Simulation summary

## MgNiIn (#11)
DFT (r2SCAN) results
reflection dip wavelength λ_dip: 510 nm
reflectance at the dip minimum: 45 %

## Yb4As2O (#139)
DFT (r2SCAN) results
reflection dip wavelength λ_dip: 580 nm
reflectance at the dip minimum: 21 %

## V2MnRu (#225)
DFT (r2SCAN) results
reflection dip wavelength λ_dip: 410 nm
reflectance at the dip minimum: 51 %

## Sc5Co4Pt (#123)
DFT (r2SCAN) results
reflection dip wavelength λ_dip: 700 nm
reflectance at the dip minimum: 43 %

## SrFe4Al8 (I4/mmm)
DFT (r2SCAN) results
reflection dip wavelength λ_dip: 520 nm
reflectance at the dip minimum: 46 %

## LaAgIn3 (#107)
DFT (r2SCAN) results
reflection dip wavelength λ_dip: 500 nm
reflectance at the dip minimum: 57 %

## Mg3Rh2In (Cmmm)
DFT (r2SCAN) results
reflection dip wavelength λ_dip: 420 nm
reflectance at the dip minimum: 39 %

## Hf3CoBi (#11)
DFT (r2SCAN) results
reflection dip wavelength λ_dip: 390 nm
reflectance at the dip minimum: 44 %

## Nb6GaGe (#200)
DFT (r2SCAN) results
reflection dip wavelength λ_dip: 480 nm
reflectance at the dip minimum: 52 %